Calculations on trigonal Mg2Al2Te2Se3 (No. 164) with r2SCAN+rVV10 yield a vibrational contribution to the entropy at 50 K of 42.3 J/(mol K), a vibrational contribution to the entropy at 100 K of 116.1 J/(mol K), a vibrational contribution to the entropy at 200 K of 231.3 J/(mol K), a vibrational contribution to the entropy at 298 K of 311.4 J/(mol K), a vibrational contribution to the entropy at 600 K of 461.7 J/(mol K) and a vibrational contribution to the entropy at 1000 K of 575.1 J/(mol K).
Calculations on tetragonal Ti5Pt3 (No. 115) with PBEsol+DMFT yield a γel of 16.400 mJ/(mol K²).
With PBEsol+DMFT, we obtain for hexagonal Hf2CrB6 (No. 191) a γel of 49.617 mJ/(mol K²).
With r2SCAN+rVV10, we obtain for orthorhombic Hg2CdSe2S (No. 36) a vibrational contribution to the entropy at 50 K of 73.8 J/(mol K), a vibrational contribution to the entropy at 100 K of 136.8 J/(mol K), a vibrational contribution to the entropy at 200 K of 223.8 J/(mol K), a vibrational contribution to the entropy at 298 K of 279.6 J/(mol K), a vibrational contribution to the entropy at 600 K of 382.2 J/(mol K) and a vibrational contribution to the entropy at 1000 K of 457.8 J/(mol K).
Calculations on monoclinic SrMg2Ga2N4 (No. 8) with DFT (r2SCAN) yield a heat capacity Cv at 50 K of 22.5 J/(mol K), a heat capacity Cv at 100 K of 67.5 J/(mol K), a heat capacity Cv at 200 K of 134.1 J/(mol K), a heat capacity Cv at 298 K of 171.0 J/(mol K), a heat capacity Cv at 600 K of 207.9 J/(mol K) and a heat capacity Cv at 1000 K of 217.8 J/(mol K).
Calculations on orthorhombic Ag2AuGa (No. 62) with DFT (r2SCAN) yield an E above hull of 47 meV/atom, an atomisation energy per atom of 3.07 eV atom⁻¹, a density of states at the Fermi level of 0.23 per eV per atom, a γ_bare of 2.20 mJ/(mol K²), a calculated density of 11.35 g/cm³ and an E_form (SOC) of -0.072 eV atom⁻¹.
Calculations on orthorhombic BaAgGe (No. 51) with DFT (r2SCAN) yield an E above hull of 49 meV/atom, an atomisation energy per atom of 3.39 eV atom⁻¹, a density of states at the Fermi level of 0.30 per eV per atom, a γ_bare of 2.16 mJ/(mol K²) and a calculated density of 6.07 g/cm³.
Calculations on rhombohedral ordered Hf0.25Zr0.75Co2 (No. 160) with DFT (r2SCAN) yield an E above hull of 35 meV/atom, an atomisation energy per atom of 5.33 eV atom⁻¹, a density of states at the Fermi level of 0.56 per eV per atom, a γ_bare of 3.96 mJ/(mol K²), a calculated density of 9.21 g/cm³ and an E_form (SOC) of -0.232 eV atom⁻¹.
Calculations on a (100)-oriented orthorhombic ScNiCu surface (No. 63) (5.9 Å thick film) with PBEsol+DMFT yield a γel of 4.212 mJ/(mol K²).
Calculations on trigonal LaGeSbO6 (No. 149) with DFT (r2SCAN) yield a vibrational contribution to the entropy at 50 K of 12.6 J/(mol K), a vibrational contribution to the entropy at 100 K of 43.2 J/(mol K), a vibrational contribution to the entropy at 200 K of 108.9 J/(mol K), a vibrational contribution to the entropy at 298 K of 168.3 J/(mol K), a vibrational contribution to the entropy at 600 K of 300.6 J/(mol K) and a vibrational contribution to the entropy at 1000 K of 408.6 J/(mol K).
Calculations on a (10-10)-oriented hexagonal Zr2MoB6 surface (No. 191) (4.6 Å thick film) with PBEsol+DMFT yield a γel of 12.159 mJ/(mol K²).
With DFT (r2SCAN), we obtain for tetragonal Mg3Pd2Ga (No. 123) an E above hull of 59 meV/atom, an atomisation energy per atom of 3.24 eV atom⁻¹, a density of states at the Fermi level of 0.30 per eV per atom, a γ_bare of 4.26 mJ/(mol K²) and a calculated density of 5.95 g/cm³.
With DFT (r2SCAN), we obtain for rhombohedral Zr6Ti12O (No. 166) an E above hull of 70 meV/atom, an atomisation energy per atom of 5.16 eV atom⁻¹, a density of states at the Fermi level of 0.88 per eV per atom, a γ_bare of 39.3 mJ/(mol K²) and a calculated density of 5.37 g/cm³.
With DFT (r2SCAN), we obtain for monoclinic Ni2RhIr (No. 8) an E above hull of 42 meV/atom, an atomisation energy per atom of 5.44 eV atom⁻¹, a density of states at the Fermi level of 1.29 per eV per atom, a γ_bare of 12.20 mJ/(mol K²), a calculated density of 13.82 g/cm³ and an E_form (SOC) of 0.017 eV atom⁻¹.
With DFT (r2SCAN), we obtain for orthorhombic LaZnZr2N4 (No. 63) an E above hull of 30 meV/atom, an atomisation energy per atom of 5.97 eV atom⁻¹, a density of states at the Fermi level of 0.17 per eV per atom, a γ_bare of 3.12 mJ/(mol K²) and a calculated density of 7.01 g/cm³.
With PBEsol+DMFT, we obtain for hexagonal PtNi5 (No. 187) ((0001)-plane biaxial strain: -1.5%) a γel of 146.22 mJ/(mol K²).
With PBEsol+DMFT, we obtain for a (10-10)-oriented hexagonal BaRh2In surface (No. 194) (4.0 Å thick film) a γel of 14.424 mJ/(mol K²).
Calculations on monoclinic AgB4O6F (No. 5) with r2SCAN+rVV10 yield a heat capacity Cv at 50 K of 41 J/(mol K), a heat capacity Cv at 100 K of 76 J/(mol K), a heat capacity Cv at 200 K of 125 J/(mol K), a heat capacity Cv at 298 K of 164 J/(mol K), a heat capacity Cv at 600 K of 238 J/(mol K) and a heat capacity Cv at 1000 K of 272 J/(mol K).
Calculations on hexagonal LaAgHg (No. 187) with DFT (r2SCAN) yield an E above hull of 0.0 meV/atom, an atomisation energy per atom of 2.89 eV atom⁻¹, a density of states at the Fermi level of 0.48 per eV per atom, a γ_bare of 3.42 mJ/(mol K²), a calculated density of 9.76 g/cm³ and an E_form (SOC) of -0.517 eV atom⁻¹.
Calculations on monoclinic Ag2Al5 (No. 12) with DFT (r2SCAN) yield an E above hull of 22 meV/atom, an atomisation energy per atom of 3.39 eV atom⁻¹, a density of states at the Fermi level of 0.29 per eV per atom, a γ_bare of 4.83 mJ/(mol K²) and a calculated density of 5.11 g/cm³.
With r2SCAN+rVV10, we obtain for triclinic Cs2PbO2 (No. 2) a vibrational contribution to the entropy at 50 K of 46.5 J/(mol K), a vibrational contribution to the entropy at 100 K of 96.0 J/(mol K), a vibrational contribution to the entropy at 200 K of 162.0 J/(mol K), a vibrational contribution to the entropy at 298 K of 206.0 J/(mol K), a vibrational contribution to the entropy at 600 K of 289.5 J/(mol K) and a vibrational contribution to the entropy at 1000 K of 352.5 J/(mol K).
Calculations on monoclinic FrAm2F8 (No. 12) with DFT (r2SCAN) yield an E above hull of 0.0 meV/atom, a density of states at the Fermi level of 0.90 per eV per atom, a γ_bare of 23.3 mJ/(mol K²), a calculated density of 7.82 g/cm³ and an E_form (SOC) of -3.727 eV atom⁻¹.
Calculations on trigonal CuScS2 (No. 156) with DFT (r2SCAN) yield a vibrational contribution to the entropy at 50 K of 9.6 J/(mol K), a vibrational contribution to the entropy at 100 K of 34.0 J/(mol K), a vibrational contribution to the entropy at 200 K of 81.2 J/(mol K), a vibrational contribution to the entropy at 298 K of 115.6 J/(mol K), a vibrational contribution to the entropy at 600 K of 181.6 J/(mol K) and a vibrational contribution to the entropy at 1000 K of 232.0 J/(mol K).
Calculations on orthorhombic Mn2FePt5 (No. 65) with DFT (r2SCAN) yield an E above hull of 12 meV/atom, an atomisation energy per atom of 5.46 eV atom⁻¹, a density of states at the Fermi level of 0.42 per eV per atom, a γ_bare of 7.92 mJ/(mol K²), a calculated density of 16.12 g/cm³ and an E_form (SOC) of -0.501 eV atom⁻¹.
Calculations on trigonal Pb3SSe2 (No. 164) with PET-OMAD-S (machine-learned potential) yield a lowest q = 0 optical phonon frequency ν_opt (minus sign if imaginary) of 44.22 cm⁻¹, an orientation-averaged linear thermal expansion coefficient αL(300 K) of 23.16 10⁻⁶/K, a basal-plane linear expansion coefficient α⊥ at room temperature of 26.70 10⁻⁶/K, a linear thermal expansivity along c at room temperature of 16.08 10⁻⁶/K, a Grüneisen γ(300 K) of 2.304 and a Cp (300 K) of 154.08 J/(mol K).
Calculations on tetragonal Ta4PtP (No. 124) (element: Pt) with r2SCAN, harmonic, at constant volume yield a r2SCAN harmonic phonon heat capacity at 298 K of 140.4 J/(mol K).
Calculations on Fe2Co2Al3Si (P4mm) with PBEsol+DMFT yield a γel of 13.944 mJ/(mol K²).
With PBEsol+DMFT, we obtain for orthorhombic NbWO4 (No. 65) a γel of 7.440 mJ/(mol K²).
Calculations on orthorhombic La2ScTaO7 (No. 74) with DFT (r2SCAN) yield a vibrational contribution to the entropy at 50 K of 21 J/(mol K), a vibrational contribution to the entropy at 100 K of 67 J/(mol K), a vibrational contribution to the entropy at 200 K of 164 J/(mol K), a vibrational contribution to the entropy at 298 K of 244 J/(mol K), a vibrational contribution to the entropy at 600 K of 414 J/(mol K) and a vibrational contribution to the entropy at 1000 K of 548 J/(mol K).
Calculations on Zr2TiO6 (P42/mnm) with DFT (r2SCAN) yield a vibrational contribution to the entropy at 50 K of 9.9 J/(mol K), a vibrational contribution to the entropy at 100 K of 37.8 J/(mol K), a vibrational contribution to the entropy at 200 K of 107.1 J/(mol K), a vibrational contribution to the entropy at 298 K of 169.2 J/(mol K), a vibrational contribution to the entropy at 600 K of 304.2 J/(mol K) and a vibrational contribution to the entropy at 1000 K of 414.0 J/(mol K).
With DFT (r2SCAN), we obtain for tetragonal HfRuPdGa (No. 119) an E above hull of 68 meV/atom, an atomisation energy per atom of 5.59 eV atom⁻¹, a density of states at the Fermi level of 0.24 per eV per atom, a γ_bare of 2.32 mJ/(mol K²), a calculated density of 12.14 g/cm³ and an E_form (SOC) of -0.693 eV atom⁻¹.
Calculations on a (11-20)-oriented rhombohedral Ti2V2C3N surface (No. 166) (5.9 Å thick film) with PBEsol+DMFT yield a γel of 11.824 mJ/(mol K²).